[r2SCAN+rVV10] non-crystalline SbSe9 (remark: a learned potential made the glass; this method failed its lab check; its conductivities tend to be low): vibrational thermal conductivity at 600 K in the Allen–Feldman model = 0.132 W/m-K
[r2SCAN meta-GGA] YRuPdGe2 (space group I-4m2, tetragonal): shear modulus = 68.1 GPa, modulus of elasticity = 176 GPa, Poisson's ratio = 0.29, mass density = 8.30 g/cm^3, bulk modulus of elasticity = 139 GPa, universal elastic anisotropy index = 0.20
[r2SCAN meta-GGA] Na2Cu2ZrTe4 (space group C2/m): frequency of the lowest Γ-point optical mode (negative values denote imaginary frequencies) = 27.52 cm-1
[r2SCAN meta-GGA] Na4H4TeSSe2 (space group Cm, monoclinic): theoretical band gap Eg = 3.26 eV
[r2SCAN meta-GGA] Sr2Pd6In (space group C2/m, monoclinic): R(450 nm) = 52 %, R(550 nm) = 52 %, R(633 nm) = 54 %, R(650 nm) = 54 %
[r2SCAN meta-GGA] PdPt14Al (space group Amm2): electronic density of states at the Fermi level N(EF) = 1.53 per eV per atom
[DD-RSH-CAM] Mg2Sn2As3P (space group C2, monoclinic), Li incorporated on the Mg sublattice: (0/1-) charge transition level above the VBM = 0.04 eV, (0/1-) charge transition level below the CBM = 1.60 eV
[r2SCAN meta-GGA] LaGeSbO6 (space group P312, trigonal), 300 K: phonon frequency at which cumulative κ_lat reaches 50% of the total = 72 cm-1, phonon frequency at which cumulative κ_lat reaches 90% of the total = 229 cm-1
[r2SCAN meta-GGA] Sc2Ni3Al5 (space group Cmc21): real part of the relative permittivity at 633 nm = -0.57, imaginary permittivity ε″ at 633 nm = 20
[r2SCAN meta-GGA] VW2Mo2 (space group C2/m, monoclinic): stiffness matrix element C11 = 423 GPa, stiffness matrix element C12 = 194 GPa, stiffness matrix element C13 = 209 GPa, stiffness matrix element C22 = 436 GPa, stiffness matrix element C23 = 199 GPa, stiffness matrix element C33 = 432 GPa
[r2SCAN meta-GGA] Pt4Cd3Al (space group P4/mmm, tetragonal): electronic density of states at the Fermi level N(EF) = 0.26 per eV per atom
[r2SCAN with HSE06 band edges] Pd3P on top of 3C-SiC(001) (remark: this method failed its lab check): n-SBH = 0.65 eV, p-SBH = 1.58 eV